{"formula": "Cd4OS3", "sg": "Pmn21", "xc": "r2SCAN", "cell volume V [Å³]": 363.7, "number of atoms in the cell": 16, "volume per atom [Å³]": 22.73}
{"formula": "NaLi3Cu2Sn2", "sg": "R3m", "xc": "r2SCAN", "unit cell volume (hexagonal axes) [Å³]": 396.7, "number of formula units Z": 3}
{"formula": "KSr2La2BiCu3O10", "sg": "P-1", "xc": "r2SCAN", "unit cell volume [Å³]": 559.0, "number of formula units Z": 2}
{"formula": "Sr7Al12HfO24Se2", "sg": "Cm", "xc": "r2SCAN", "unit cell volume (92 atoms) [Å³]": 1594}